| Compound | Symmetry | System | Functional | Remark | Result |
|---|---|---|---|---|---|
| rhombohedral NiPd2Pt2 | R-3m | - | r2SCAN + SOC | - | magnetic anisotropy constant K 2.85 MJ/m³; magnetocrystalline anisotropy (MCA) 1.3 meV per magnetic atom; magnetocrystalline anisotropy field μ₀H_A 19 T; hardness parameter κ 4.94; theoretical maximum energy product 29 kJ/m³; μ₀M_spin 0.38 T |
| NbWSiC3 | P3m1 | -1.6% biaxial strain in the (10-10) plane | PET-OMat-S (machine-learned potential) | without LO-TO splitting | highest-frequency Γ mode without LO–TO splitting 740 cm^-1 |
| monoclinic OsICl6 | C2/m | - | r2SCAN+rVV10 shifted to the HSE06 gap | - | long-wavelength limit of the optical refractive index n∞ 2.49; electronic contribution to the dielectric constant 6.22; n(589 nm) 2.60; optical birefringence (λ → ∞) 0.662; Δn(589 nm) 0.241; direct absorption edge (α = 1 μm⁻¹) 1.29 eV |
| BiRhTe | P213 | temperature: 300 | hybrid DFT (HSE06) | - | κL along the highest-κL direction (BTE, HSE06, 300 K) 11.74 W/m·K; direction-averaged LTC in the isotopically pure limit at 300 K (phonon BTE at the HSE06 level) 11.90 W/m·K; τ_4ph⁻¹/τ_tot⁻¹ for heat-carrying phonons at T = 300 K (HSE06, Boltzmann equation) 2.9 %; mean free path above which phonons carry half of the heat at 300 K (Boltzmann transport, HSE06) 133.5 nm; κph(300 K) along a from HSE06 Boltzmann transport calculations 11.74 W/m·K; κL along b at 300 K (BTE, HSE06) 11.74 W/m·K |
| H interstitial at the A-type NiSi2(111)/Si(111) interface | - | 1.95×10¹⁴ per cm² | hybrid DFT (HSE06) | another sort of site lies lower; an idealized interface; the same calculation in r2SCAN failed its lab check | E_rel of an interstitial in bulk Si vs. the main interface site 1.48 eV; ΔE (interface interstitial minus main interface site) 0.00 eV; energy change on moving from the main interface site to an interstitial site in the interior of NiSi2 1.51 eV |
| rhombohedral Li2ZrTeO6 | R3 | - | DFT (r2SCAN) | - | largest thickness-shear coupling k² 0.9 %; maximum effective transverse piezoelectric coefficient e31,f 0.85 C/m2; largest energy harvesting figure of merit e31,f²/ε 3.5 GPa |
| antifluorite Li2O(111)/cubic ZrO2(111) interface | - | - | r2SCAN+rVV10 | - | separation work 0.386 J/m2; closest atomic contact across the interface 2.30 angstrom; interface dipole Δ -0.461 eV |
| trigonal SnSb4Te7 | P-3m1 | - | r2SCAN+rVV10 | - | Sn-site field-gradient asymmetry parameter 0.00 |
| tetragonal TaVMn2Ir2Al2 | P-4m2 | - | DFT (r2SCAN) | - | Ta 5d projected DOS at the Fermi level (states/eV per Ta atom) 0.029; V 3d projected DOS at the Fermi level (states/eV per V atom) 0.092; Mn 3d projected DOS at the Fermi level (states/eV per Mn atom) 0.074; Ir 5d projected DOS at the Fermi level (states/eV per Ir atom) 0.023; Al 3p projected DOS at the Fermi level (states/eV per Al atom) 0.003 |
| monoclinic ZnInVCl6 | C2 | - | r2SCAN+U+rVV10 | - | calculated minimum vertical gap between the valence and conduction bands 0.77 eV |
| monoclinic TlGaSSe | C2/m | -3% uniaxial strain along [100] | rVV10 | - | lowest zone-center optical phonon frequency (negative if imaginary) 28.94 cm^-1 |
| monoclinic Cs2Mg2Po3 | C2/m | - | r2SCAN+rVV10 shifted to the HSE06 gap | - | n (E ∥ b, λ = 589 nm) 2.53; refractive index (589 nm, nearly ⊥ ab plane) 2.54; index of refraction at 8° to the a-axis for a wavelength of 589 nm 2.61 |
| PdAlO2 | R-3m | - | DFT (r2SCAN) | - | hyperbolic bandwidth 1.05 eV; mean ε2 over 800–2500 nm (interband only, no Drude term) 3.9 |
| triclinic C12H10CdN6O3 | P-1 | - | r2SCAN+rVV10 | - | 4d orbital population per Cd atom (occupied states) 10; DOS-weighted average of E − E_VBM over occupied Cd 4d states -5.90 eV; 2p orbital population per C atom (occupied states) 2.7; DOS-weighted average of E − E_VBM over occupied C 2p states -4.75 eV; 2p orbital population per O atom (occupied states) 4.8; DOS-weighted average of E − E_VBM over occupied O 2p states -2.93 eV |
| low quartz (SiO2) | - | O monovacancy | PBE0 | - | E(+2/0) - E_VBM 2.85 eV; E(0/-1) - E_VBM 8.15 eV |
| tetragonal KAgZn2F6 | P4/mmm | - | HSE06+BSE | - | ground-state direct-exciton binding energy 2.464 eV |
| CuPt-ordered Ga0.5Al0.5As | - | -0.75% biaxial strain in the (0001) plane | GFN1-xTB (tight binding) | - | total energy per atom referenced to zero strain 1.051 meV per atom; avg. in-plane stress (+ = tension) -0.971 GPa |
| monoclinic Sr2ZnGe | P21/m | - | DFT (r2SCAN) | - | Ge NQCC (absolute value) 10.5 MHz; maximum germanium nuclear quadrupole resonance (NQR) frequency 1.74 MHz |
| hexagonal W3Te2Se4 | P-6m2 | W monovacancy, site 1a at 0 0 0 | r2SCAN+rVV10 with HSE06 band edges | - | number of unpaired spins in charge state +2 0.00; number of unpaired spins in charge state +1 1 |
| Na2Au2Zn | Immm | - | DFT (r2SCAN) | - | colour parameter L* 83; CIELAB a* (+ red, − green) 5; CIELAB b* (+ yellow, − blue) 2; CIELAB chroma C* 5 |
| ScAlN2 | P2/m | neutral N vacancy (site 3 of 4), 32-atom cell | hybrid DFT (HSE06) | - | calculated widest band gap in the vicinity of the Fermi level 0.988 eV; calculated E_gap (HOMO-LUMO) 0.000 eV |
| AgCdInS3 | Cm | - | HSE06 + SOC | - | undoped conductivity σ divided by scattering time τ at 900 K 0.0033 ×10¹⁸ per Ω m s |
| orthorhombic Ca3InP3 | Pnma | self-trapped hole (STH) | DFT (r2SCAN) | no self-trapped carrier was found | polaron stabilization energy 0.00 eV |
| triclinic C20H12N2O4Pb | P-1 | - | r2SCAN+rVV10 shifted to the HSE06 gap | - | long-wavelength limit of the optical refractive index n∞ 1.87; electronic contribution to the dielectric constant 3.49; n(589 nm) 1.94; optical birefringence (λ → ∞) 0.356; Δn(589 nm) 0.417; νd 17 |